Simulation summary

Compound & Symmetry & System & Method & Remark & Result \\
\hline
cubic antiperovskite Ca$_{3}$SnO & - & interstitial Ca (Ca$_\text{i}$), in the growth that favours it most & r2SCAN with HSE06 band edges & further charges may be stable & E$_{f}$(q = +2, E$_{F}$ = E$_{VBM}$) 4.89 eV \\
β-MnO2 & P42/mnm & - & GW (G0W0@r2SCAN) & - & renormalisation factor Z at the valence-band maximum 0.68; quasiparticle renormalization factor Z at the CBM 0.68 \\
YAlV2O8 & I-4 & - & r2SCAN+D3(BJ)-ATM & - & lowest optical-branch frequency at the BZ center (negative for an imaginary mode) -173.9 cm-1; average ε$_{∞}$ 5.083; n$_{∞}$ (orientational average) 2.255; birefringence (n$_{e}$ − n$_{o}$) -0.142 \\
Pt(111) [Fm$\bar{3}$m]/Ti$_{5}$Te$_{4}$(110) [I4/m] junction & - & - & r2SCAN+rVV10 & - & W$_{sep}$ 2.48 J/m^2; shortest interatomic distance across the interface 2.47 Å; contact potential difference Φ(film) − Φ(substrate) 2.04 eV \\
gadolinium nickel carbide Gd$_{4}$Ni$_{13}$C$_{4}$ & Cmmm & - & r2SCAN meta-GGA & metallic, and in good metals electrons carry most of the heat & Pugh ratio (K/G) 2.54; longitudinal elastic wave velocity (v$_{l}$) 5.36 km/s; shear wave velocity 2.73 km/s; average sound speed v$_{avg}$ 3.05 km/s; T$_{Debye}$ 388 K; lower limit of lattice thermal conductivity 1.1 W/mK \\
PdPtCu$_{6}$ intermetallic & P4/mmm & - & r2SCAN meta-GGA & - & electronic density of states N(E$_{F}$) with SO coupling 0.40 per eV per atom \\
HfRuGa intermetallic & P$\bar{6}$2m & - & r2SCAN meta-GGA & - & ratio of absorption cross-section to particle volume for a small sphere suspended in water at wavelengths of 400 to 700 nm 10 μm²/μm³; ratio of absorption cross-section to particle volume for a small sphere suspended in water at wavelengths of 700 to 1350 nm 5.9 μm²/μm³ \\
fingerite (Cu$_{11}$V$_{6}$O$_{26}$) & - & - & r2SCAN meta-GGA & - & E$_{f}$ -1.62 eV atom⁻¹ \\
cesium neptunium fluoride CsNpF$_{5}$ & C2/c & - & r2SCAN meta-GGA & - & m$_{e}$* (DOS) 36 mₑ; CB effective density of states at room temperature 5.4e+21 cm⁻³; splitting between the lowest CB and the next like-spin CB 0.06 eV; valence band DOS mass 34 mₑ; effective density of states in the valence band at room temperature 4.9e+21 cm⁻³; energy separation to the next valence band of the same spin 0.19 eV \\
CaCu(SeO3)2 & C2/c & - & r2SCAN+U & - & electric field gradient V$_{zz}$ at Ca -0.59 ×10²¹ V/m²; (V$_{xx}$ − V$_{yy}$)/V$_{zz}$ at the Ca site 0.85; Ca quadrupolar coupling constant C$_{Q}$ (absolute value) 0.579 MHz; highest Ca NQR frequency 0.114 MHz; electric field gradient V$_{zz}$ at Cu -8.63 ×10²¹ V/m²; (V$_{xx}$ − V$_{yy}$)/V$_{zz}$ at the Cu site 0.09 \\
CrFe$_{5}$Rh$_{6}$ intermetallic & Immm & - & r2SCAN + SOC & - & spin-only magnetisation 1.33 T \\
lanthanum rhodium sulfide LaRhS$_{3}$ & Pnma & - & HSE06 hybrid DFT & - & theoretical minimum direct energy gap 1.28 eV; bandgap calculated with spin–orbit coupling (SOC) 1.28 eV \\
In3P2As & I-4m2 & - & SevenNet-0 (machine-learned potential) & - & average volume per atom 27.3 Å^3/atom \\
YZn$_{4}$Ga$_{3}$ intermetallic & P4/mmm & - & r2SCAN meta-GGA & - & unscreened Drude plasma energy 5.76 eV; lowest bare plasma energy over all polarisations 4.53 eV; lowest bulk plasmon energy 13.78 eV; total solar absorptance of an opaque surface 39 %; daylight transmittance of a 10 nm film 17 %; spectral width of the hyperbolic regime 0.00 eV \\
Ruddlesden–Popper LiLaTiO$_{4}$ & - & at 300 K & r2SCAN meta-GGA & - & median MFP of heat-carrying phonons 10 nm; median phonon group velocity (heat-carrying modes) 3.2 km/s; median relaxation time τ of the heat carriers 4.0 ps \\
Sc$_{6}$Ga$_{2}$CN & Fm$\bar{3}$m & - & r2SCAN meta-GGA & - & N_3d(E$_{F}$) of Sc in states/(eV·Sc atom) 0.56; N_4s(E$_{F}$) of Ga in states/(eV·Ga atom) 0.001; N_4p(E$_{F}$) of Ga in states/(eV·Ga atom) 0.008; N_2p(E$_{F}$) of C in states/(eV·C atom) 0.020; N_2p(E$_{F}$) of N in states/(eV·N atom) 0.015 \\